Simulation summary

- Cd2TlRb2F7 (space group I4/mmm): r²SCAN energy separation between the two highest valence bands 0.00 eV
- AgLuSrS3 (space group C2/m): r²SCAN energy separation between the two highest valence bands 0.62 eV
- AgLa3GeSe7 (space group P63): r²SCAN+rVV10 energy separation between the two highest valence bands 0.00 eV
- C15H17F2NO2 (space group P21): r²SCAN+rVV10 energy separation between the two highest valence bands 0.04 eV
- FeLiNa3H6 (space group R-3m): r²SCAN energy separation between the two highest valence bands 0.00 eV
- Au2RbSbSe4 (space group I222): r²SCAN+rVV10 energy separation between the two highest valence bands 0.56 eV
- MgYNaCl6 (space group P-31c): r²SCAN+rVV10 energy separation between the two highest valence bands 0.01 eV
- CuSrH3 (space group Cmc21): r²SCAN energy separation between the two highest valence bands 0.30 eV